DFT results

Cl6TiV2 (space group P-31m) / r2SCAN+U+rVV10 / unit cell volume 198.6 Å³ / number of formula units Z 1 / volume per atom 22.07 Å³